Crystal & Symmetry & Method & Remark & Net magnetic moment [μB per formula unit] \\
\hline
orthorhombic BaSbSe2I & Pnma, no. 62 & r²SCAN+rVV10 & - & 0.00 \\
tetragonal P4Se2S8 & I41/amd, no. 141 & r²SCAN & - & 0.00 \\
trigonal Ba3Sr3Ag4Te14 & P-3, no. 147 & r²SCAN+rVV10 & - & 0.00 \\
delafossite CuAlO2 & R-3m, no. 166 & r²SCAN+U & - & 0.00 \\
LaNi3Ir2 & P6/mmm & r²SCAN & - & 0.00 \\
hexagonal Ni3In & P63/mmc, no. 194 & HSEsol & other calculations of this phase find no net moment & 1.47 \\
tetragonal Ca2Au2In & P4/mbm, no. 127 & r²SCAN & - & 0.00 \\
tetragonal SrFe4Al8 & I4/mmm, no. 139 & r²SCAN & - & 8.30 \\
chalcopyrite BeCN2 & I-42d, no. 122 & PBE & - & 0.00 \\
hexagonal FePt & P-6m2, no. 187 & revTPSS & another spin order may be lower & 3.19 \\
trigonal Na3ErCl6 & P-3c1, no. 165 & r²SCAN+rVV10 & 4f moments left out & 0.00 \\
trigonal PtHfSe2S2 & P-3m1, no. 164 & r²SCAN+D4 & - & 0.00 \\
trigonal HgSb4Te7 & P-3m1, no. 164 & optB86b-vdW & - & 0.00 \\
BaTeI & Immm & rev-vdW-DF2 & - & 0.00 \\
trigonal CoPt2Ni3 & P3m1, no. 156 & r²SCAN & another spin order may be lower & 4.87 \\
rhombohedral Li4Sc3NpTe8 & R-3m, no. 166 & r²SCAN+rVV10 & - & 4.0 \\
InGaP2 & P3m1 & r²SCAN & - & 0.00 \\
trigonal LuSiI & P-3m1, no. 164 & r²SCAN+rVV10 & - & 0.00 \\
trigonal GdYbAl2O6 & P-3m1, no. 164 & HSE06 & 4f moments left out; another spin order may be lower & 7.0 \\
Pt12AlSn11Te12 & P1 & r²SCAN+rVV10 & - & 0.00 \\
Bi3GaTe6 & R3m & HSE06+D3 & - & 0.00 \\
hexagonal LiV2Te3 & P6322, no. 182 & r²SCAN+rVV10 & - & 5.01 \\
rhombohedral ScInSe2 & R-3m, no. 166 & r²SCAN+rVV10 & - & 0.00 \\
LaTiSi3 & P63/mmc & r²SCAN & - & 0.00 \\
Sc2TeSe & R3m & r²SCAN & - & 0.00 \\
monoclinic CsC2O2 & C2/m, no. 12 & r²SCAN & - & 0.00 \\
trigonal Y2CF2 & P-3m1, no. 164 & r²SCAN+rVV10 & - & 0.00 \\
trigonal FeCrWO6 & P312, no. 149 & r²SCANh & - & 2.00 \\
monoclinic MoSeBr3 & P2/c, no. 13 & r²SCAN+U+rVV10 & - & 0.00 \\
rhombohedral CdZr(BO3)2 & R-3c, no. 167 & r²SCAN & - & 0.00 \\
rhombohedral NiMn(BO3)2 & R-3, no. 148 & r²SCAN & - & 1.0 \\
orthorhombic Bi2CoRuO8 & Cmmm, no. 65 & r²SCAN+U & - & 0.00 \\